DFT results

tetragonal V4W3 (space group I4/mmm)
functional: PET-OMat-S (machine-learned potential)
unit cell volume (14 atoms): 204.1 Å³

rhombohedral PbSnSe2 (space group R-3m)
functional: DFT (r2SCAN)
unit cell volume (hexagonal axes, Z = 3): 340.5 Å³

orthorhombic Nb8Sn (space group Fmmm)
functional: SevenNet-l3i5 (machine-learned potential)
unit cell volume: 672.3 Å³
number of atoms in the cell: 36
volume per atom: 18.68 Å³

Hf6MoZn5 (space group Cmmm)
functional: DFT (r2SCAN)
unit cell volume: 427.0 Å³
number of atoms in the cell: 24

orthorhombic Si5C (space group Imm2)
functional: MEAM (force field)
unit cell volume: 201.3 Å³
number of formula units Z: 2
volume per atom: 16.78 Å³

cubic HfZr3N (space group Pm-3m)
functional: SCAN
unit cell volume: 93.26 Å³
number of formula units Z: 1

Bi4InTe7 (space group P-3m1)
functional: r²SCAN+rVV10
unit cell volume: 408.4 Å³
number of atoms in the cell: 12

L10 PtPd (space group P4/mmm)
functional: EAM (force field)
unit cell volume (Z = 1): 29.49 Å³

hexagonal dicopper antimonide (Cu2Sb) (space group P63/mmc)
functional: DFT (r2SCAN)
unit cell volume (6 atoms): 100.2 Å³

monoclinic LiBiW2O8 (space group P2/c)
functional: DFT (r2SCAN)
unit cell volume (Z = 2): 305.5 Å³

monoclinic PbMgSSe (space group Cm)
functional: DFT-PBEsol
unit cell volume (16 atoms): 367.8 Å³

triclinic LiCuAl2Ge4N8 (space group P1)
functional: DFT (r2SCAN)
unit cell volume: 173.6 Å³
number of atoms in the cell: 16